{"compound": "CaB2S4", "space_group": "No. 60", "method": "r2SCAN meta-GGA", "energy above the convex hull [meV atom⁻¹]": 55, "cohesion energy [eV atom⁻¹]": 4.76, "D_calc [g/cc]": 2.20}
{"compound": "CH4BaN6O4", "space_group": "No. 2", "method": "r²SCAN+rVV10", "energy above the convex hull [meV atom⁻¹]": 362, "cohesion energy [eV atom⁻¹]": 4.41, "D_calc [g/cc]": 3.02}
{"compound": "Tl2AgCrI6", "space_group": "R3", "method": "r²SCAN+U+rVV10", "energy above the convex hull [meV atom⁻¹]": 57, "D_calc [g/cc]": 6.16, "E_form (SOC) [eV atom⁻¹]": -0.482}
{"compound": "RbKSnSe2S", "space_group": "No. 2", "method": "r²SCAN+rVV10", "energy above the convex hull [meV atom⁻¹]": 5, "cohesion energy [eV atom⁻¹]": 3.36, "D_calc [g/cc]": 3.66, "E_form (SOC) [eV atom⁻¹]": -1.072}
{"compound": "Tl3La2AcS6", "space_group": "No. 12", "method": "r²SCAN+rVV10", "energy above the convex hull [meV atom⁻¹]": 22, "cohesion energy [eV atom⁻¹]": 4.88, "D_calc [g/cc]": 6.15, "E_form (SOC) [eV atom⁻¹]": -1.690}
{"compound": "BaMg30MnO32", "space_group": "P4/mmm", "method": "r²SCAN+U", "energy above the convex hull [meV atom⁻¹]": 90, "D_calc [g/cc]": 3.79}
{"compound": "W2SeS3", "space_group": "No. 6", "method": "r²SCAN+rVV10", "energy above the convex hull [meV atom⁻¹]": 3, "cohesion energy [eV atom⁻¹]": 5.62, "D_calc [g/cc]": 8.01, "E_form (SOC) [eV atom⁻¹]": -0.813}
{"compound": "C26H38Cl2N2O4Ru2", "space_group": "No. 2", "method": "r²SCAN+rVV10", "energy above the convex hull [meV atom⁻¹]": 161, "cohesion energy [eV atom⁻¹]": 4.63, "D_calc [g/cc]": 1.77}
{"compound": "Na6ZnF8", "space_group": "No. 225", "method": "r2SCAN meta-GGA", "energy above the convex hull [meV atom⁻¹]": 2, "cohesion energy [eV atom⁻¹]": 3.89, "D_calc [g/cc]": 3.07}
{"compound": "Fr2AgBiI6", "space_group": "No. 225", "method": "r²SCAN+rVV10", "energy above the convex hull [meV atom⁻¹]": 11, "D_calc [g/cc]": 5.80, "E_form (SOC) [eV atom⁻¹]": -0.948}
{"compound": "K3Sc3US8", "space_group": "No. 166", "method": "r²SCAN+rVV10", "energy above the convex hull [meV atom⁻¹]": 13, "cohesion energy [eV atom⁻¹]": 5.06, "D_calc [g/cc]": 3.34, "E_form (SOC) [eV atom⁻¹]": -1.994}
{"compound": "TeBrO3F5", "space_group": "No. 14", "method": "r²SCAN+rVV10", "energy above the convex hull [meV atom⁻¹]": 131, "cohesion energy [eV atom⁻¹]": 2.95, "D_calc [g/cc]": 4.01, "E_form (SOC) [eV atom⁻¹]": -1.243}
{"compound": "FrAu3Se2", "space_group": "No. 164", "method": "r²SCAN+rVV10", "energy above the convex hull [meV atom⁻¹]": 0.0, "D_calc [g/cc]": 8.97, "E_form (SOC) [eV atom⁻¹]": -0.438}
{"compound": "Cs2CuCl3", "space_group": "No. 15", "method": "r²SCAN+rVV10", "energy above the convex hull [meV atom⁻¹]": 17, "cohesion energy [eV atom⁻¹]": 3.38, "D_calc [g/cc]": 3.81}
{"compound": "YInTe2", "space_group": "No. 10", "method": "r²SCAN+rVV10", "energy above the convex hull [meV atom⁻¹]": 51, "cohesion energy [eV atom⁻¹]": 4.11, "D_calc [g/cc]": 5.54, "E_form (SOC) [eV atom⁻¹]": -1.102}
{"compound": "AgInCr4S8", "space_group": "F-43m", "method": "r2SCAN meta-GGA", "energy above the convex hull [meV atom⁻¹]": 0.0, "cohesion energy [eV atom⁻¹]": 4.01, "D_calc [g/cc]": 4.24}
{"compound": "CaNi2O4", "space_group": "No. 12", "method": "r²SCAN+U", "energy above the convex hull [meV atom⁻¹]": 98, "D_calc [g/cc]": 4.68}
{"compound": "KLi2Br3", "space_group": "No. 71", "method": "r²SCAN+rVV10", "energy above the convex hull [meV atom⁻¹]": 17, "cohesion energy [eV atom⁻¹]": 3.24, "D_calc [g/cc]": 3.15}
{"compound": "Cs8Sb2Te", "space_group": "No. 71", "method": "r²SCAN+rVV10", "energy above the convex hull [meV atom⁻¹]": 5, "cohesion energy [eV atom⁻¹]": 2.06, "D_calc [g/cc]": 4.36, "E_form (SOC) [eV atom⁻¹]": -0.759}
{"compound": "Tl2PtBr2Cl2", "space_group": "No. 25", "method": "r²SCAN+rVV10", "energy above the convex hull [meV atom⁻¹]": 48, "cohesion energy [eV atom⁻¹]": 3.16, "D_calc [g/cc]": 6.32, "E_form (SOC) [eV atom⁻¹]": -0.758}
{"compound": "CoTaO4", "space_group": "No. 13", "method": "r²SCAN+U", "energy above the convex hull [meV atom⁻¹]": 60, "D_calc [g/cc]": 8.37, "E_form (SOC) [eV atom⁻¹]": -2.312}
{"compound": "MgMn3TiO8", "space_group": "Cm", "method": "r²SCAN+U", "energy above the convex hull [meV atom⁻¹]": 92, "D_calc [g/cc]": 4.12}
{"compound": "C18H22N4O6", "space_group": "P-1", "method": "r²SCAN+rVV10", "energy above the convex hull [meV atom⁻¹]": 150, "cohesion energy [eV atom⁻¹]": 4.87, "D_calc [g/cc]": 1.51}
{"compound": "Hf2MoO4(PO4)2", "space_group": "No. 60", "method": "r2SCAN meta-GGA", "energy above the convex hull [meV atom⁻¹]": 0.0, "cohesion energy [eV atom⁻¹]": 6.37, "D_calc [g/cc]": 4.45, "E_form (SOC) [eV atom⁻¹]": -2.885}
{"compound": "CaCuCrTe3", "space_group": "No. 11", "method": "r²SCAN+rVV10", "energy above the convex hull [meV atom⁻¹]": 75, "cohesion energy [eV atom⁻¹]": 3.73, "D_calc [g/cc]": 5.96, "E_form (SOC) [eV atom⁻¹]": -0.787}
{"compound": "CsNaH2", "space_group": "No. 129", "method": "r2SCAN meta-GGA", "energy above the convex hull [meV atom⁻¹]": 2, "cohesion energy [eV atom⁻¹]": 1.88, "D_calc [g/cc]": 2.91}
{"compound": "Cs2Rb3ReO6", "space_group": "No. 12", "method": "r2SCAN meta-GGA", "energy above the convex hull [meV atom⁻¹]": 0.0, "cohesion energy [eV atom⁻¹]": 4.12, "D_calc [g/cc]": 5.59, "E_form (SOC) [eV atom⁻¹]": -1.768}
{"compound": "Na2PbReCl8", "space_group": "P2/m", "method": "r²SCAN+rVV10", "energy above the convex hull [meV atom⁻¹]": 79, "cohesion energy [eV atom⁻¹]": 3.40, "D_calc [g/cc]": 3.81, "E_form (SOC) [eV atom⁻¹]": -1.380}
{"compound": "galena (PbS)", "space_group": "Fm-3m", "method": "r²SCAN+rVV10", "energy above the convex hull [meV atom⁻¹]": 0.0, "cohesion energy [eV atom⁻¹]": 3.76, "D_calc [g/cc]": 7.58, "E_form (SOC) [eV atom⁻¹]": -0.551, "lab value": "cohesive energy = 137 kcal/mol, density = 7.5 g/cm³ (cubic), formation enthalpy = -100.4 kJ/mol (298 K)"}
{"compound": "Pb6MoO6(BO3)2", "space_group": "No. 63", "method": "r²SCAN+rVV10", "energy above the convex hull [meV atom⁻¹]": 0.0, "cohesion energy [eV atom⁻¹]": 5.24, "D_calc [g/cc]": 7.63, "E_form (SOC) [eV atom⁻¹]": -1.759, "lab value": "Pb6MoO6(BO3)2 (phase not stated): density = 7.546 g/cm³ (X-ray density, X-ray structure determination)"}
{"compound": "Rb2LiMnH6", "space_group": "No. 164", "method": "r2SCAN meta-GGA", "energy above the convex hull [meV atom⁻¹]": 0.0, "cohesion energy [eV atom⁻¹]": 2.32, "D_calc [g/cc]": 2.70}
{"compound": "Sr2EuAmO6", "space_group": "No. 14", "method": "r2SCAN meta-GGA", "energy above the convex hull [meV atom⁻¹]": 0.0, "cohesion energy [eV atom⁻¹]": 5.52, "D_calc [g/cc]": 7.17, "E_form (SOC) [eV atom⁻¹]": -3.071}